Within PBEsol+DMFT, LiPd₂In (Fm3̄m) is found to have a largest paramagnetic-state d-shell local moment at long times of 0.013 μ_B, a maximum short-time (τ = 0) d-shell moment of 0.621 μ_B and a quasiparticle mass enhancement 1/Z of 1.013. A Ni_Mn center in MnFe₄B₂P (Fmmm) (substituted fraction x = 1/4) was studied in PBEsol+DMFT, where its largest paramagnetic-state d-shell local moment at long times equals 1.556 μ_B and its maximum short-time (τ = 0) d-shell moment equals 2.364 μ_B. Within PBEsol+DMFT, Pb₃ZrTiRuO₉ (Amm2) (biaxially strained by +2.4% in the (100) plane) is found to have a largest paramagnetic-state d-shell local moment at long times of 1.493 μ_B, a maximum short-time (τ = 0) d-shell moment of 1.954 μ_B and a quasiparticle mass enhancement 1/Z of 4.063. Within PBEsol+DMFT, Ca₃CrN₃ (Cmcm) is found to have a largest paramagnetic-state d-shell local moment at long times of 0.962 μ_B and a maximum short-time (τ = 0) d-shell moment of 1.839 μ_B. Within PBEsol+DMFT, the (110) surface of Ti3Co2 (P4/mmm) (4.2 Å film) is found to have a largest paramagnetic-state d-shell local moment at long times of 0.149 μ_B, a maximum short-time (τ = 0) d-shell moment of 1.712 μ_B and a quasiparticle mass enhancement 1/Z of 1.251. Co₂Cu (I4/mcm) was studied in PBEsol+DMFT, where its largest paramagnetic-state d-shell local moment at long times equals 1.154 μ_B, its maximum short-time (τ = 0) d-shell moment equals 1.706 μ_B and its quasiparticle mass enhancement 1/Z equals 3.306. Fe₃PtPdNi₇ (Pmmm) (shear strain of +3.6% between the [010] and [001] directions) was studied in PBEsol+DMFT, where its largest paramagnetic-state d-shell local moment at long times equals 2.690 μ_B and its maximum short-time (τ = 0) d-shell moment equals 2.867 μ_B. Within PBEsol+DMFT, FePt₂Ni (P4/mmm) is found to have a largest paramagnetic-state d-shell local moment at long times of 2.814 μ_B and a maximum short-time (τ = 0) d-shell moment of 2.978 μ_B. Within PBEsol+DMFT, Ti substituting for Ga in rhombohedral LaGaO3 (R-3c) (25% Ti) is found to have a largest paramagnetic-state d-shell local moment at long times of 0.924 μ_B and a maximum short-time (τ = 0) d-shell moment of 1.335 μ_B. Co₂PtCu₄ (Imm2) was studied in PBEsol+DMFT, where its largest paramagnetic-state d-shell local moment at long times equals 1.366 μ_B, its maximum short-time (τ = 0) d-shell moment equals 1.741 μ_B and its quasiparticle mass enhancement 1/Z equals 3.786. Y₂Co₂Cu (Immm) was studied in PBEsol+DMFT, where its largest paramagnetic-state d-shell local moment at long times equals 0.279 μ_B, its maximum short-time (τ = 0) d-shell moment equals 1.433 μ_B and its quasiparticle mass enhancement 1/Z equals 1.394. Within PBEsol+DMFT, Ti₆AlSnC₂ (Fm3̄m) is found to have a largest paramagnetic-state d-shell local moment at long times of 0.154 μ_B, a maximum short-time (τ = 0) d-shell moment of 1.614 μ_B and a quasiparticle mass enhancement 1/Z of 1.214. The (010) surface of CuNi3Sn2Sb (Cm) (4.0 Å film) was studied in PBEsol+DMFT, where its largest paramagnetic-state d-shell local moment at long times equals 0.165 μ_B, its maximum short-time (τ = 0) d-shell moment equals 0.988 μ_B and its quasiparticle mass enhancement 1/Z equals 1.432. Within PBEsol+DMFT, LiAgVF₆ (P312) (in the NaLiVF₆ lattice) is found to have a largest paramagnetic-state d-shell local moment at long times of 1.899 μ_B and a maximum short-time (τ = 0) d-shell moment of 2.135 μ_B. Within PBEsol+DMFT, Cu3Au-type CrPt₃ is found to have a largest paramagnetic-state d-shell local moment at long times of 3.345 μ_B and a maximum short-time (τ = 0) d-shell moment of 3.631 μ_B. A neutral Pt vacancy (site 2 of 5) in VPt12Au3 (P4/mmm) (32-atom cell) was studied in PBEsol+DMFT, where its largest paramagnetic-state d-shell local moment at long times equals 0.738 μ_B and its maximum short-time (τ = 0) d-shell moment equals 1.988 μ_B.